MACE-MPA-0 (machine-learned potential) run on CaCd3O4 (Pmmm) finished: cell volume = 109.6 Å³, number of atoms in the cell = 8
r2SCAN run on AgCuBi (#216) finished: cell volume = 251.6 Å³, number of atoms in the cell = 12
MACE-MPA-0 (machine-learned potential) run on ordered Ti0.25Zr0.75 (#221) finished: cell volume (4 atoms) = 86.80 Å³
PBEsol run on ordered AlAs0.375Sb0.625 (#160) finished: unit cell volume (hexagonal axes, 48 atoms) = 1289 Å³
GAM run on AgNi2Pd2Sn (#44) finished: unit cell volume = 191.8 Å³, number of atoms in the cell = 12
r²SCAN+rVV10 run on Au2IrWSe6 (#4) finished: unit-cell volume = 919.2 Å³, number of atoms in the cell = 40
PBEsol run on Pb3Zn2SeTe4 (#160) finished: volume of the unit cell (hexagonal axes) = 834.0 Å³, number of atoms in the cell = 30, volume per atom = 27.80 Å³
PBEsol+D3(BJ) run on S (C2221) finished: unit cell volume (8 atoms) = 173.2 Å³
WC run on Cd8S7O (#156) finished: unit cell volume = 378.0 Å³, number of formula units Z = 1, volume per atom = 23.63 Å³
r2SCAN run on Hf2CSi (Pmmn) finished: unit cell volume (8 atoms) = 125.3 Å³, volume per atom = 15.67 Å³
rev-vdW-DF2 run on Hf2SnS4Se2 (#156) finished: cell volume V = 210.6 Å³, number of atoms in the cell = 9
MS-B86bl run on Pb6SiO8 (#216) finished: volume of the unit cell (60 atoms) = 1246 Å³
PBE run on PtPdSi2 (Pmc21) finished: cell volume V = 121.7 Å³, number of atoms in the cell = 8
r2SCAN run on molybdenum sesquioxide (#11) finished: conventional cell volume = 107.8 Å³, number of atoms in the cell = 10
MS-B86bl run on C15b Laves phase MgSnCu4 finished: cell volume V (Z = 4) = 342.5 Å³, volume per atom = 14.27 Å³
PET-MAD-S 1.6 (machine-learned potential) run on Cd2Sn2As2BiSb (#5) finished: unit-cell volume (Z = 2) = 514.0 Å³
LDA run on Nb4CN3 (P-3m1) finished: cell volume V (8 atoms) = 85.11 Å³
PBEsol run on AgCu3O2 (#3) finished: cell volume V (12 atoms) = 163.9 Å³
r2SCAN run on NiRu2Ir9 (P4/mmm) finished: unit cell volume (Z = 1) = 166.0 Å³
SevenNet-l3i5 (machine-learned potential) run on cubic double perovskite barium magnesium tungstate finished: unit cell volume (Z = 4) = 558.0 Å³
PBE run on ordered CoSi0.5Ge0.5 (#26) finished: unit cell volume = 99.51 Å³, number of atoms in the cell = 8
PBE run on FeCoPd (#107) finished: unit cell volume = 78.10 Å³, number of formula units Z = 2
PBEsol run on titanium monocarbide (#194) finished: cell volume V (4 atoms) = 41.99 Å³
PBEsol run on MgB2ZrO6 (#148) finished: unit cell volume (hexagonal axes) = 295.7 Å³, number of formula units Z = 3